First-principles data

| formula | symmetry | theory | lowest optical phonon at Γ (negative if imaginary) by r2SCAN [cm⁻¹] | highest phonon at Γ without the LO shift by r2SCAN [cm⁻¹] | lowest phonon among the waves that double the cell (negative if imaginary) by r2SCAN [cm⁻¹] | most imaginary phonon (negative, or 0 if there is none) by r2SCAN [cm⁻¹] | top of the phonon spectrum by r2SCAN [cm⁻¹] |
|---|---|---|---|---|---|---|---|
| PbSc2S4 | Cmcm | r2SCAN, harmonic | -37 | 355 | -27 | -37 | 375 |